Formula	Space group	Case	Functional	Surface ionization potential (IP) [eV]
Sb4Se3S3	Pmc21	(011) surface, ending in S over Se, from the bulk band edges	HSE06	6.1
magnesium hydroxide fluoride	Pnma	(001) surface, top layer H, then half a plane of F, O and 2 Mg, from the bulk band edges	HSE06	7.7
Tl2TiF6 (thallium titanium fluoride)	P-3m1	(01-11) surface, top layer 2 F, then F, from the bulk band edges	r²SCAN	8.3
ordered In0.25Ga0.75P0.25As0.75	P1	(010) surface, 6.0 Å thick	HSEsol	5.5
K2Na2HgAs2	R-3m	(11-20) surface, 13.3 Å film	WC	3.2
barium metatitanate	C2/m	(001) surface, 6.0 Å thick	HSE06	6.5
ordered AlAs0.2Sb0.8	Imm2	(100) surface, 8.6 Å thick	HSE12s+SOC	5.4
Pb2Ti3O8 (lead titanium oxide)	Cmc2_1	(010) surface	r²SCAN	5.4